According to r²SCAN+rVV10, glassy Si0.69Ca0.31Ox (remark: a learned potential made the glass) has a harmonic specific heat at 100 K of 0.287 J g⁻¹ K⁻¹, a harmonic specific heat at 150 K of 0.438 J g⁻¹ K⁻¹, a harmonic specific heat at 200 K of 0.558 J g⁻¹ K⁻¹, a harmonic specific heat at 250 K of 0.655 J g⁻¹ K⁻¹, a harmonic specific heat at 300 K of 0.734 J g⁻¹ K⁻¹ and a harmonic specific heat at 400 K of 0.850 J g⁻¹ K⁻¹.

At the r²SCAN+rVV10 level, amorphous Ga18As6Te76 (remark: a learned potential made the glass) shows a harmonic specific heat at 100 K of 0.176 J g⁻¹ K⁻¹, a harmonic specific heat at 150 K of 0.197 J g⁻¹ K⁻¹, a harmonic specific heat at 200 K of 0.206 J g⁻¹ K⁻¹, a harmonic specific heat at 250 K of 0.210 J g⁻¹ K⁻¹, a harmonic specific heat at 300 K of 0.213 J g⁻¹ K⁻¹ and a harmonic specific heat at 400 K of 0.215 J g⁻¹ K⁻¹.

According to r²SCAN+rVV10, glassy Ti0.44Si0.33Ta0.23Ox (remark: a learned potential made the glass) has a harmonic specific heat at 500 K of 0.622 J g⁻¹ K⁻¹ and a harmonic specific heat at 600 K of 0.652 J g⁻¹ K⁻¹.

At the r²SCAN+rVV10 level, glassy In0.62Hf0.3Sn0.08Ox (remark: a learned potential made the glass) shows a harmonic specific heat at 100 K of 0.146 J g⁻¹ K⁻¹, a harmonic specific heat at 150 K of 0.212 J g⁻¹ K⁻¹, a harmonic specific heat at 200 K of 0.263 J g⁻¹ K⁻¹, a harmonic specific heat at 250 K of 0.300 J g⁻¹ K⁻¹, a harmonic specific heat at 300 K of 0.326 J g⁻¹ K⁻¹ and a harmonic specific heat at 400 K of 0.359 J g⁻¹ K⁻¹.

According to r²SCAN+rVV10, glassy germanium-tellurium-selenium (50 at.% Ge, 30 at.% Te and 20 at.% Se) (remark: a learned potential made the glass) has a harmonic specific heat at 100 K of 0.208 J g⁻¹ K⁻¹, a harmonic specific heat at 150 K of 0.240 J g⁻¹ K⁻¹, a harmonic specific heat at 200 K of 0.254 J g⁻¹ K⁻¹, a harmonic specific heat at 250 K of 0.261 J g⁻¹ K⁻¹, a harmonic specific heat at 300 K of 0.266 J g⁻¹ K⁻¹ and a harmonic specific heat at 400 K of 0.270 J g⁻¹ K⁻¹.

According to r²SCAN+rVV10, glassy Zr0.36Ta0.3Ge0.22Te0.12Ox (remark: a learned potential made the glass) has a harmonic specific heat at 500 K of 0.452 J g⁻¹ K⁻¹ and a harmonic specific heat at 600 K of 0.469 J g⁻¹ K⁻¹.

According to r²SCAN+rVV10, glassy Ge0.29Se0.29Te0.23Sb0.19 (remark: a learned potential made the glass) has a harmonic specific heat at 500 K of 0.255 J g⁻¹ K⁻¹ and a harmonic specific heat at 600 K of 0.256 J g⁻¹ K⁻¹.

At the r²SCAN+rVV10 level, amorphous Si75B25 oxynitride with 65% N (remark: a learned potential made the glass) shows a harmonic specific heat at 500 K of 1.01 J g⁻¹ K⁻¹ and a harmonic specific heat at 600 K of 1.09 J g⁻¹ K⁻¹.

According to r²SCAN+rVV10, glassy silicon-nitrogen (45 at.% Si and 55 at.% N, ρ = 2.8 g/cm³) (remark: a learned potential made the glass) has a harmonic specific heat at 500 K of 0.969 J g⁻¹ K⁻¹ and a harmonic specific heat at 600 K of 1.03 J g⁻¹ K⁻¹.

At the r²SCAN+rVV10 level, glassy hafnium zirconium oxide (Hf0.6Zr0.4O2) (remark: a learned potential made the glass) shows a harmonic specific heat at 500 K of 0.381 J g⁻¹ K⁻¹ and a harmonic specific heat at 600 K of 0.394 J g⁻¹ K⁻¹.

At the r²SCAN+rVV10 level, glassy silicon yttrium aluminum oxynitride (Si0.58Y0.37Al0.05O0.822N0.646) (remark: a learned potential made the glass) shows a harmonic specific heat at 100 K of 0.197 J g⁻¹ K⁻¹, a harmonic specific heat at 150 K of 0.311 J g⁻¹ K⁻¹, a harmonic specific heat at 200 K of 0.407 J g⁻¹ K⁻¹, a harmonic specific heat at 250 K of 0.485 J g⁻¹ K⁻¹, a harmonic specific heat at 300 K of 0.549 J g⁻¹ K⁻¹ and a harmonic specific heat at 400 K of 0.639 J g⁻¹ K⁻¹.

According to r²SCAN+rVV10, amorphous Ge36Sb32Te32 (remark: a learned potential made the glass) has a harmonic specific heat at 100 K of 0.182 J g⁻¹ K⁻¹, a harmonic specific heat at 150 K of 0.207 J g⁻¹ K⁻¹, a harmonic specific heat at 200 K of 0.219 J g⁻¹ K⁻¹, a harmonic specific heat at 250 K of 0.224 J g⁻¹ K⁻¹, a harmonic specific heat at 300 K of 0.227 J g⁻¹ K⁻¹ and a harmonic specific heat at 400 K of 0.231 J g⁻¹ K⁻¹.